Calculated properties

Ca2AlSbO6 (P21/c) was studied in r2SCAN, where its shear modulus equals 106 GPa and its Young's modulus equals 267 GPa. Within r2SCAN, intermetallic Ca2AgZn16 (R3m, rhombohedral) is found to have a states at the Fermi level per eV per atom of its element (Ca 3d) of 0.61, a states at the Fermi level per eV per atom of its element (Ag 4d) of 0.037 and a states at the Fermi level per eV per atom of its element (Zn 3d) of 0.007. amorphous SiAlMgSrON (18.6 at.% Si, 10.2 at.% Al, 10.2 at.% Mg, 5.3 at.% Sr, 31.2 at.% O and 24.5 at.% N) was studied in r2SCAN+rVV10 (remark: a learned potential made the glass; this method failed its lab check; its conductivities tend to be low), where its Allen-Feldman thermal conductivity at 300 K equals 1.02 W/(m K) and its thermal diffusivity at 300 K equals 0.470 mm²/s. Within r2SCAN, Ga3AlSbAs3 (Amm2, orthorhombic) is found to have a density of 4.965 g/cm³, a mean distance to the nearest neighbour of 2.483 Å, a lattice constant a of 4.101 Å, a lattice constant b of 8.201 Å, a lattice constant c of 11.59 Å and a mean distance from Sb to its 4 nearest neighbours of 2.590 Å. Within r2SCAN, the (110) surface plane of barium lutetium iridium oxide Ba2LuIrO6 (Fm-3m, cubic) (terminated by 2 O over Ba2LuIrO2) is found to have a moment within spheres of topmost atoms (Ir) of 0.89 μB. Within r2SCAN+rVV10, C18H30Cl2O2P2PtS2 (P-1, triclinic) is found to have a mean Bader basin volume (Cl) of 29.7 Å³. Within r2SCAN, intermetallic Mn5Fe2 (C2/c, monoclinic) is found to have an elastic constant (C46) of 32.9 GPa. Within r2SCAN+rVV10 with HSE06 band edges, Pd vacancy in Pd(IO3)2 (Pbca) (in equilibrium with the phases into which the crystal would decompose) is found to have a formation energy with Fermi level at valence band top (charge +2) of 2.12 eV, a formation energy with Fermi level at valence band top (charge 0) of 2.55 eV and a formation energy with Fermi level at valence band top (charge -2) of 4.14 eV.